Q: What does RPBE give for the (10-10) surface of KW3Te3 (space group P63/m) (remark: on (10−10), next to Te and W)?
A: The RPBE dissociative adsorption energy of H2 (adjacent fragments) is 1.97 eV.